[r2SCAN meta-GGA] Cu3AlTe4 [#215]: electric field gradient V_zz at Cu = 0.26 ×10²¹ V/m², asymmetry parameter η of the Cu EFG tensor = 0.00, Cu quadrupolar coupling magnitude = 1.36 MHz, highest ν_NQR(Cu) = 0.681 MHz, electric field gradient V_zz at Al = 0.00 ×10²¹ V/m², electric field gradient V_zz at Te = 10.3 ×10²¹ V/m²
[r2SCAN+rVV10] Cs3Sb2I6Cl3 [#164]: electric field gradient V_zz at Sb = -4.59 ×10²¹ V/m², asymmetry parameter η of the Sb EFG tensor = 0.00, Sb quadrupolar coupling magnitude = 60.2 MHz, highest ν_NQR(Sb) = 18.1 MHz, electric field gradient V_zz at I = 51.8 ×10²¹ V/m², asymmetry parameter η of the I EFG tensor = 0.01
[r2SCAN meta-GGA] Mn2TeSe2 [#71]: electric field gradient V_zz at Mn = 1.22 ×10²¹ V/m², asymmetry parameter η of the Mn EFG tensor = 0.89, Mn quadrupolar coupling magnitude = 9.71 MHz, highest ν_NQR(Mn) = 2.62 MHz, electric field gradient V_zz at Te = -30.7 ×10²¹ V/m², asymmetry parameter η of the Te EFG tensor = 0.15
[r2SCAN meta-GGA] CsYBeF6 [P21/m]: electric field gradient V_zz at Be = 0.047 ×10²¹ V/m², asymmetry parameter η of the Be EFG tensor = 0.87, Be quadrupolar coupling magnitude = 0.060 MHz, highest ν_NQR(Be) = 0.034 MHz
[r2SCAN+U] Rb3Mn2PaO8 [C2]: electric field gradient V_zz at Mn = 4.32 ×10²¹ V/m², asymmetry parameter η of the Mn EFG tensor = 0.70, Mn quadrupolar coupling magnitude = 34.5 MHz, highest ν_NQR(Mn) = 9.59 MHz
[r2SCAN meta-GGA] MnAl (manganese aluminum) [#129]: electric field gradient V_zz at Mn = 1.00 ×10²¹ V/m², asymmetry parameter η of the Mn EFG tensor = 0.62, Mn quadrupolar coupling magnitude = 7.99 MHz, highest ν_NQR(Mn) = 2.25 MHz, electric field gradient V_zz at Al = -1.40 ×10²¹ V/m², asymmetry parameter η of the Al EFG tensor = 0.15
[r2SCAN+rVV10] C13H9F4I2NOS [#4]: electric field gradient V_zz at O = 14.5 ×10²¹ V/m², asymmetry parameter η of the O EFG tensor = 0.19, O quadrupolar coupling magnitude = 8.95 MHz, highest ν_NQR(O) = 2.67 MHz, electric field gradient V_zz at N = -8.67 ×10²¹ V/m², asymmetry parameter η of the N EFG tensor = 0.44
[r2SCAN meta-GGA] WRh5Ir4 [#1]: electric field gradient V_zz at W = 7.17 ×10²¹ V/m², asymmetry parameter η of the W EFG tensor = 0.32
[r2SCAN meta-GGA] MnCo2GaC [#123]: electric field gradient V_zz at C = -0.65 ×10²¹ V/m², asymmetry parameter η of the C EFG tensor = 0.39
[r2SCAN meta-GGA] BiSc4Te2Se [#10]: electric field gradient V_zz at Bi = -0.71 ×10²¹ V/m², asymmetry parameter η of the Bi EFG tensor = 0.33, Bi quadrupolar coupling magnitude = 7.29 MHz, highest ν_NQR(Bi) = 1.20 MHz, electric field gradient V_zz at Se = -1.78 ×10²¹ V/m², asymmetry parameter η of the Se EFG tensor = 0.87
[r2SCAN meta-GGA] LiHo4Ge4 [#62]: electric field gradient V_zz at Li = -0.07 ×10²¹ V/m², asymmetry parameter η of the Li EFG tensor = 0.72, Li quadrupolar coupling magnitude = 0.069 MHz, highest ν_NQR(Li) = 0.038 MHz
[r2SCAN+rVV10] Tl2HCl3 [#2]: electric field gradient V_zz at H = 0.99 ×10²¹ V/m², asymmetry parameter η of the H EFG tensor = 0.03, H quadrupolar coupling magnitude = 0.068 MHz, highest ν_NQR(H) = 0.052 MHz
[r2SCAN meta-GGA] Ba3Sr6Zn [#164]: electric field gradient V_zz at Zn = -2.68 ×10²¹ V/m², asymmetry parameter η of the Zn EFG tensor = 0.00, Zn quadrupolar coupling magnitude = 7.90 MHz, highest ν_NQR(Zn) = 2.37 MHz
[r2SCAN meta-GGA] Sr2BiPdO6 [#14]: electric field gradient V_zz at Sr = -4.70 ×10²¹ V/m², asymmetry parameter η of the Sr EFG tensor = 0.59, Sr quadrupolar coupling magnitude = 34.7 MHz, highest ν_NQR(Sr) = 5.62 MHz, electric field gradient V_zz at Bi = -2.96 ×10²¹ V/m², asymmetry parameter η of the Bi EFG tensor = 0.67
[r2SCAN meta-GGA] Y2Pd9Zn [#123]: electric field gradient V_zz at Zn = -0.42 ×10²¹ V/m², asymmetry parameter η of the Zn EFG tensor = 0.00, Zn quadrupolar coupling magnitude = 1.25 MHz, highest ν_NQR(Zn) = 0.374 MHz
[r2SCAN meta-GGA] Mg2Pd8As [#71]: electric field gradient V_zz at Mg = -0.38 ×10²¹ V/m², asymmetry parameter η of the Mg EFG tensor = 0.27, Mg quadrupolar coupling magnitude = 1.83 MHz, highest ν_NQR(Mg) = 0.542 MHz, electric field gradient V_zz at As = 10.9 ×10²¹ V/m², asymmetry parameter η of the As EFG tensor = 0.53